[PBEsol] Nb4Al (Fmmm): cell volume V (Z = 4) = 342.0 Å³, volume per atom = 17.10 Å³
[r2SCAN+rVV10] monoclinic Sn2Pb2S2TeSe (Pm): cell volume V = 228.3 Å³, number of atoms in the cell = 8
[r2SCAN] tetragonal Cd4SnBi4 (I-4): cell volume V = 769.7 Å³, number of formula units Z = 2, volume per atom = 42.76 Å³
[LDA] cubic Laves phase SrPd2 (Fd-3m): cell volume V = 455.5 Å³, number of formula units Z = 8, volume per atom = 18.98 Å³
[r2SCAN] monoclinic MgSn3O4 (Cm): cell volume V = 277.1 Å³, number of formula units Z = 2
[r2SCAN] trigonal Ni3Cu3Te (P3): cell volume V = 202.3 Å³, number of atoms in the cell = 14, volume per atom = 14.45 Å³
[r2SCAN] triclinic LiSmW2O8 (P-1): cell volume V (24 atoms) = 305.0 Å³, volume per atom = 12.71 Å³
[r2SCAN] triclinic Cu2Ga2SeTe3 (P1): cell volume V = 207.2 Å³, number of formula units Z = 1, volume per atom = 25.90 Å³
[r2SCAN] tetragonal NbMo2Cu (P4/mmm): cell volume V (Z = 1) = 60.78 Å³
[r2SCAN] trigonal Zr2Ta2In2C3 (P-3m1): cell volume V = 139.8 Å³, number of atoms in the cell = 9, volume per atom = 15.53 Å³
[HSE06] trigonal Ti3TaIn2C2 (P3m1): cell volume V (8 atoms) = 119.3 Å³
[HSE06] tetragonal Ba3SnO5 (I4/mcm): cell volume V = 664.6 Å³, number of formula units Z = 4
[HSE06] Hf2N2Te (C2/c): cell volume V (20 atoms) = 374.0 Å³
[PBE] monoclinic SiC (Cm): cell volume V = 127.3 Å³, number of atoms in the cell = 12, volume per atom = 10.61 Å³
[r2SCAN] NaBaH3 (Pnma): cell volume V (Z = 4) = 324.2 Å³, volume per atom = 16.21 Å³
[HSE06] rhombohedral Mo2CrMn3 (R-3m): cell volume V (hexagonal axes) = 217.4 Å³, number of atoms in the cell = 18, volume per atom = 12.08 Å³
[PBEsol] V2Al5Fe (P-4m2) (remark: not the ground state): cell volume V = 111.1 Å³, number of atoms in the cell = 8, volume per atom = 13.89 Å³
[LAK] rock-salt SnTe (Fm-3m): cell volume V = 279.3 Å³, number of atoms in the cell = 8, volume per atom = 34.91 Å³
[r2SCAN] monoclinic Re3S4Cl (P21/c): cell volume V = 750.4 Å³, number of formula units Z = 4, volume per atom = 23.45 Å³
[rVV10] monoclinic Te4As3PO2 (Cm): cell volume V = 525.0 Å³, number of formula units Z = 2
[MACE-MPA-0 (machine-learned potential)] Pd2AuCoSn4 (P-3m1): cell volume V (8 atoms) = 163.3 Å³
[HSE06] Sr7NiTi6Ir2O24 (P1): cell volume V (40 atoms) = 474.8 Å³, volume per atom = 11.87 Å³
[PBEsol+U] tetragonal AgBiCr2O8 (I-4): cell volume V = 297.7 Å³, number of atoms in the cell = 24
[r2SCAN] Cu4NbPSe3 (R3m): cell volume V (hexagonal axes, 27 atoms) = 526.2 Å³